{"formula": "AlFGeSr", "sg": "P4/nmm", "case": "holes", "xc": "HSE06 with spin–orbit coupling", "Seebeck coefficient at 600 K (doping 1e+18 per cm³) [μV/K]": 51, "Seebeck coefficient at 600 K (doping 1e+19 per cm³) [μV/K]": 54, "Seebeck coefficient at 600 K (doping 1e+20 per cm³) [μV/K]": 80, "Seebeck coefficient at 600 K (doping 1e+21 per cm³) [μV/K]": 63}
{"formula": "In2SiTe", "sg": "I-42d", "case": "holes", "xc": "r2SCAN with spin–orbit coupling", "remark": "The undoped crystal's own electrons and holes change the coefficient by 10 μV/K or more up to 10¹⁸ per cm³ at 900 K, and the second set's often at heavier doping and lower temperature too. Those values hang on the gap, and on giving electrons and holes the same relaxation time. r2SCAN usually makes a gap too narrow. HSE06 gives these bands a gap of 0.98 eV", "Seebeck coefficient at 600 K (doping 1e+18 per cm³) [μV/K]": 548, "Seebeck coefficient at 600 K (doping 1e+19 per cm³) [μV/K]": 355, "Seebeck coefficient at 600 K (doping 1e+20 per cm³) [μV/K]": 186, "Seebeck coefficient at 600 K (doping 1e+21 per cm³) [μV/K]": 74}
{"formula": "AlO₆ScY₂", "sg": "P2₁/c", "case": "holes", "xc": "r2SCAN with spin–orbit coupling", "Seebeck coefficient at 600 K (doping 1e+18 per cm³) [μV/K]": 758, "Seebeck coefficient at 600 K (doping 1e+19 per cm³) [μV/K]": 560, "Seebeck coefficient at 600 K (doping 1e+20 per cm³) [μV/K]": 366, "Seebeck coefficient at 600 K (doping 1e+21 per cm³) [μV/K]": 196}
{"formula": "AsCuIn₂Te₂", "sg": "I-4m2", "case": "holes", "xc": "HSE06 with spin–orbit coupling", "Seebeck coefficient at 600 K (doping 1e+18 per cm³) [μV/K]": 481, "Seebeck coefficient at 600 K (doping 1e+19 per cm³) [μV/K]": 329, "Seebeck coefficient at 600 K (doping 1e+20 per cm³) [μV/K]": 160, "Seebeck coefficient at 600 K (doping 1e+21 per cm³) [μV/K]": 56}
{"formula": "Ag₂MgO₄", "sg": "I4₁/a", "case": "holes", "xc": "r2SCAN with spin–orbit coupling", "remark": "The undoped crystal's own electrons and holes change the coefficient by 10 μV/K or more up to 10¹⁸ per cm³ at 900 K, and the second set's often at heavier doping and lower temperature too. Those values hang on the gap, and on giving electrons and holes the same relaxation time. r2SCAN usually makes a gap too narrow; The holes are so heavy that they may hop rather than move in bands, which the calculation assumes", "Seebeck coefficient at 600 K (doping 1e+18 per cm³) [μV/K]": 868, "Seebeck coefficient at 600 K (doping 1e+19 per cm³) [μV/K]": 670, "Seebeck coefficient at 600 K (doping 1e+20 per cm³) [μV/K]": 472, "Seebeck coefficient at 600 K (doping 1e+21 per cm³) [μV/K]": 276}
{"formula": "HfMgN₂", "sg": "I4₁/amd", "case": "holes", "xc": "HSE06 with spin–orbit coupling", "Seebeck coefficient at 600 K (doping 1e+18 per cm³) [μV/K]": 577, "Seebeck coefficient at 600 K (doping 1e+19 per cm³) [μV/K]": 380, "Seebeck coefficient at 600 K (doping 1e+20 per cm³) [μV/K]": 198, "Seebeck coefficient at 600 K (doping 1e+21 per cm³) [μV/K]": 85}
{"formula": "AlCl₄Li", "sg": "P2₁/c", "case": "holes", "xc": "HSE06 with spin–orbit coupling", "remark": "The holes are so heavy that they may hop rather than move in bands, which the calculation assumes", "Seebeck coefficient at 600 K (doping 1e+18 per cm³) [μV/K]": 831, "Seebeck coefficient at 600 K (doping 1e+19 per cm³) [μV/K]": 633, "Seebeck coefficient at 600 K (doping 1e+20 per cm³) [μV/K]": 434, "Seebeck coefficient at 600 K (doping 1e+21 per cm³) [μV/K]": 236}
{"formula": "AgC₆F₅", "sg": "Cmcm", "case": "electron carriers", "xc": "r2SCAN with spin–orbit coupling", "Seebeck coefficient at 600 K (doping 1e+18 per cm³) [μV/K]": -757, "Seebeck coefficient at 600 K (doping 1e+19 per cm³) [μV/K]": -558, "Seebeck coefficient at 600 K (doping 1e+20 per cm³) [μV/K]": -360, "Seebeck coefficient at 600 K (doping 1e+21 per cm³) [μV/K]": -160}
{"formula": "BaO₈Te₃", "sg": "C2/c", "case": "electron carriers", "xc": "r2SCAN with spin–orbit coupling", "Seebeck coefficient at 600 K (doping 1e+18 per cm³) [μV/K]": -666, "Seebeck coefficient at 600 K (doping 1e+19 per cm³) [μV/K]": -469, "Seebeck coefficient at 600 K (doping 1e+20 per cm³) [μV/K]": -276, "Seebeck coefficient at 600 K (doping 1e+21 per cm³) [μV/K]": -100}
{"formula": "Ag₄Bi₂O₅", "sg": "Pnna", "case": "electron carriers", "xc": "r2SCAN with spin–orbit coupling", "Seebeck coefficient at 600 K (doping 1e+18 per cm³) [μV/K]": -676, "Seebeck coefficient at 600 K (doping 1e+19 per cm³) [μV/K]": -478, "Seebeck coefficient at 600 K (doping 1e+20 per cm³) [μV/K]": -280, "Seebeck coefficient at 600 K (doping 1e+21 per cm³) [μV/K]": -90}
{"formula": "ordered Cd₀.₅Zn₀.₅O", "sg": "P-4m2", "case": "electron carriers", "xc": "HSE06 with spin–orbit coupling", "Seebeck coefficient at 600 K (doping 1e+18 per cm³) [μV/K]": -377, "Seebeck coefficient at 600 K (doping 1e+19 per cm³) [μV/K]": -190, "Seebeck coefficient at 600 K (doping 1e+20 per cm³) [μV/K]": -62}
{"formula": "CuMgTe₃Y", "sg": "P2₁/m", "case": "electron carriers", "xc": "HSE06 with spin–orbit coupling", "Seebeck coefficient at 600 K (doping 1e+18 per cm³) [μV/K]": -490, "Seebeck coefficient at 600 K (doping 1e+19 per cm³) [μV/K]": -295, "Seebeck coefficient at 600 K (doping 1e+20 per cm³) [μV/K]": -126, "Seebeck coefficient at 600 K (doping 1e+21 per cm³) [μV/K]": -53}
{"formula": "Bi₂ClHoO₄", "sg": "P4/mmm", "case": "holes", "xc": "r2SCAN with spin–orbit coupling", "Seebeck coefficient at 600 K (doping 1e+18 per cm³) [μV/K]": 695, "Seebeck coefficient at 600 K (doping 1e+19 per cm³) [μV/K]": 497, "Seebeck coefficient at 600 K (doping 1e+20 per cm³) [μV/K]": 304, "Seebeck coefficient at 600 K (doping 1e+21 per cm³) [μV/K]": 145}
{"formula": "BaSb", "sg": "P-62m", "case": "holes", "xc": "r2SCAN with spin–orbit coupling", "remark": "The undoped crystal's own electrons and holes change the coefficient by 10 μV/K or more up to 10¹⁹ per cm³ at 600 K and up to 10²⁰ at 900 K, and the second set's often at heavier doping and lower temperature too. Those values, of which some even have their sign reversed, hang on the gap, and on giving electrons and holes the same relaxation time. r2SCAN usually makes a gap too narrow. HSE06 gives these bands a gap of 0.50 eV", "Seebeck coefficient at 600 K (doping 1e+18 per cm³) [μV/K]": -189, "Seebeck coefficient at 600 K (doping 1e+19 per cm³) [μV/K]": 196, "Seebeck coefficient at 600 K (doping 1e+20 per cm³) [μV/K]": 154, "Seebeck coefficient at 600 K (doping 1e+21 per cm³) [μV/K]": 50}
{"formula": "Ag₂GeTe₄Zn", "sg": "I-4", "case": "holes", "xc": "HSE06 with spin–orbit coupling", "Seebeck coefficient at 600 K (doping 1e+18 per cm³) [μV/K]": 507, "Seebeck coefficient at 600 K (doping 1e+19 per cm³) [μV/K]": 317, "Seebeck coefficient at 600 K (doping 1e+20 per cm³) [μV/K]": 157, "Seebeck coefficient at 600 K (doping 1e+21 per cm³) [μV/K]": 56}
{"formula": "antifluorite Rb₂S", "sg": "Fm-3m", "case": "electron carriers", "xc": "r2SCAN with spin–orbit coupling", "Seebeck coefficient at 600 K (doping 1e+18 per cm³) [μV/K]": -452, "Seebeck coefficient at 600 K (doping 1e+19 per cm³) [μV/K]": -258, "Seebeck coefficient at 600 K (doping 1e+20 per cm³) [μV/K]": -96}